Computed values

[r2SCAN meta-GGA] GaPt5Mg4 (space group P4/mmm): 5d orbital population per Pt atom (occupied states) = 9.3, normalized first moment of the occupied Pt 5d projected density of states about EF = -3.54 eV, 4s orbital population per Ga atom (occupied states) = 1.1, normalized first moment of the occupied Ga 4s projected density of states about EF = -8.36 eV, 4p orbital population per Ga atom (occupied states) = 2.4, normalized first moment of the occupied Ga 4p projected density of states about EF = -5.16 eV